With r²SCAN, we obtain for Si41C39 in P-4 (temperature: 300) a fractional four-phonon contribution to the inverse lifetime of heat-carrying phonons at 300 K from Boltzmann transport theory at the r2SCAN level of 1.2 % and a Λ at κ_cum/κL = 0.5 (r2SCAN phonon BTE, 300 K) of 928.2 nm.